Computed values

orthorhombic AgMnCrO₄ (space group Imma) by r2SCAN+U => conventional cell volume (28 atoms) 316.4 Å³, volume per atom 11.30 Å³